Ti4C3N (space group C2/m), dilute Cu solute | DFT-r2SCAN | heat of solution of Cu 2.68 eV | heat of solution of Cu at saturation 2.68 eV | change of volume by one atom of Cu 10.3 Å³ | excess of the heat at saturation over that from the element 0.00 eV
tetragonal LaAl4 (space group I4/mmm) | DFT-r2SCAN | electrons per atom (filled shells, La 5d) 2.3 | band centre from the Fermi level (filled shells, La 5d) -2.43 eV | electrons per atom (filled shells, La 4f) 0.2 | band centre from the Fermi level (filled shells, La 4f) -1.31 eV | electrons per atom (filled shells, Al 3p) 2.1 | band centre from the Fermi level (filled shells, Al 3p) -3.46 eV
orthorhombic NbCoPd (space group Cmcm) | DFT-r2SCAN | resistivity times mean free path along worst axis 17.8 ×10⁻¹⁶ Ω m²
monoclinic Tl2CaCeSe4 (space group P2/m) | r²SCAN+rVV10 shifted to the HSE06 gap | refractive index at long wavelengths 2.77 | electronic permittivity 7.69 | refractive index at 589 nm 3.38 | birefringence at long wavelengths 0.200 | birefringence at 589 nm 0.564 | onset of direct absorption at 1 per μm 1.69 eV
orthorhombic KNaNiP2 (space group Fmmm) | DFT-r2SCAN | energy of formation -0.32 eV/atom
(001) tetragonal Cr6PdGa4 surface (space group P4/mmm) | DFT-PBEsol | surface energy 1.25 J/m2
tetragonal ordered ZnTe0.8S0.2 (space group I-4), temperature: 300 | DFT-r2SCAN | lattice thermal conductivity in its best direction at 300 K by the Boltzmann equation in r2SCAN 10.11 W/(m K) | mean lattice thermal conductivity with one isotope of each element at 300 K by the Boltzmann equation in r2SCAN 10.24 W/(m K) | share of the heat-carrying phonons' scattering that is by four-phonon collisions at 300 K by the Boltzmann equation in r2SCAN 14.8 % | free path beyond which half of the heat is carried at 300 K by the Boltzmann equation in r2SCAN 170.1 nm | lattice thermal conductivity along a at 300 K by the Boltzmann equation in r2SCAN 10.11 W/(m K) | lattice thermal conductivity along b at 300 K by the Boltzmann equation in r2SCAN 10.11 W/(m K)
orthorhombic BaSrAg5Al5 (space group Amm2) | DFT-r2SCAN | colour CIELAB (L*) 81 | colour CIELAB (a*) -1 | colour CIELAB (b*) 1 | colour CIELAB (C*) 1
trigonal TbPuPBr2 (space group P3m1) | r²SCAN+rVV10 | reflectance (450 nm) 22 % | reflectance (550 nm) 17 % | reflectance (633 nm) 16 % | reflectance (650 nm) 18 %
monoclinic Fe3CrV4O16 (space group C2) | r²SCAN+U | energy of formation -2.13 eV/atom
Ag2PdSn (space group P3m1) | DFT-r2SCAN | density 9.826 g/cm³ | mean distance to the nearest neighbour 2.778 Å | lattice constant a 3.116 Å | lattice constant c 8.858 Å | mean distance from the Pd site to its 12 nearest neighbours 2.944 Å
rhombohedral YPd4In2Al (space group R-3m) | DFT-r2SCAN | unscreened plasma energy of free electrons 5.92 eV | least unscreened plasma energy over polarisations 5.40 eV | lowest plasmon 2.25 eV | width of clear window above plasmon 0.00 eV | plasmonic quality −ε1/ε2 at 633 nm 0.99 | sunlight absorbed by an opaque piece 34 %